Compound	Symmetry	Case	Functional	Remark	Result	lab value
Rb2Ge2Se5	C2/c	-	r²SCAN+rVV10	-	ΔE_hull 0.0 meV per atom; E_coh per atom 3.40 eV per atom; density 4.09 g/cm³	Rb2Ge2Se5 (phase not stated): density = 4.04 g/cm³ (calculated from X-ray cell)
P3-NaVS2	-	-	r²SCAN	-	average net Bader charge per Na atom 0.86 e; average net Bader charge per V atom 1.56 e; average net Bader charge per S atom -1.21 e	-
tetragonal SrRhSi	P4/nmm	-	r²SCAN+rVV10	-	free-carrier plasma frequency 3.56 eV; square root of the mean-square Fermi velocity 5.31 ×10⁵ m/s; product of electrical resistivity ρ and carrier mean free path λ 21.0 ×10⁻¹⁶ Ω m²; smallest principal plasma frequency 3.35 eV; maximum plasma frequency 3.95 eV; resistivity scaling figure of merit ρλ for the best axis 17.7 ×10⁻¹⁶ Ω m²	-
PuRhHg	Cmcm	-	r²SCAN	-	free-carrier plasma frequency 1.81 eV; square root of the mean-square Fermi velocity 1.49 ×10⁵ m/s; product of electrical resistivity ρ and carrier mean free path λ 28.2 ×10⁻¹⁶ Ω m²; smallest principal plasma frequency 1.57 eV; maximum plasma frequency 2.08 eV; resistivity scaling figure of merit ρλ for the best axis 23.9 ×10⁻¹⁶ Ω m²	-
TiN(100) [Fm-3m] on a NbRh3(100) [Pm-3m] substrate	-	-	r²SCAN+rVV10	-	W_sep 2.70 J/m^2; shortest film–substrate distance 2.25 Å; contact potential difference Φ(TiN) − Φ(NbRh3) -1.81 eV	-
tetragonal Ga2SnTe	I-42d	(0 0 1) slab, half a plane of Ga termination above SnTe, from the bulk band edges	r²SCAN+rVV10	-	surface electron affinity 4.05 eV	-
tetragonal RbAtCl4	I4/mcm	-	r²SCAN+rVV10	-	average net Bader charge per Rb atom 0.87 e; average net Bader charge per At atom 1.38 e; average net Bader charge per Cl atom -0.56 e	-
tetragonal AgSn5Sb4	I4/mmm	-	GGA-PBEsol	-	lowest optical phonon frequency at Γ (imaginary shown as negative) 12.23 cm^-1	-
low-temperature La2WO6	-	vacancy on the La sublattice, site 4a at 0.24 0.05 0.17, in the growth that favours it most	r²SCAN with HSE06 band edges	further charges may be stable	defect formation energy of the +3 charge state for E_F at the valence band edge 0.70 eV; defect formation energy of the +2 charge state for E_F at the valence band edge 1.39 eV; defect formation energy of the +1 charge state for E_F at the valence band edge 2.34 eV; defect formation energy of the 0 charge state for E_F at the valence band edge 3.90 eV; defect formation energy of the -1 charge state for E_F at the valence band edge 5.51 eV; defect formation energy of the -3 charge state for E_F at the valence band edge 8.63 eV	-
monoclinic Y2HfN3	C2/m	-	SCAN+rVV10	-	average DOS within approximately ±0.4 eV of the Fermi level 0.174 states/eV per atom	-
YNiAuZn	R3m	-	vdW-DF-C09	-	formation energy -0.47 eV per atom	-
monoclinic Ta4Nb5Rh2	C2/m	-	r²SCAN	-	formation energy -0.23 eV per atom	-
tetragonal Sc3InN4	P4/mmm	+1.5% uniaxial strain along [001]	LDA	-	calculated minimum vertical band gap 0.156 eV	-
gugiaite (Ca2BeSi2O7)	-	at 600 K	r²SCAN	-	frequency below which phonons contribute 50% of κ_L in 100 nm grains 104 cm^-1; frequency below which phonons contribute 90% of κ_L in 100 nm grains 615 cm^-1	-
tetragonal TbMnO4	I41/amd	-	r²SCAN+U	-	m_h (∥ ab) 5.0 m_0; c-axis hole mass m_h,c 4.9 m_0	-
monoclinic Sr2CuF8	C2/m	-	HSE06	-	maximum spin magnetic moment on a single atom 0.554 μB	-